Q: What does M06-HF give for Li6TaBiO8 in #42 (-3% strain applied along the [010] axis)?
A: The calculated min. direct gap is 10.37 eV.

Task: estimate the r²SCAN result for CuBe2GaSe4 in #121 (at T = 300 K).
Answer: median mean free path of heat carriers 180 nm, median heat-carrier speed 2.5 km s⁻¹ and median lifetime of heat-carrying phonons 62 ps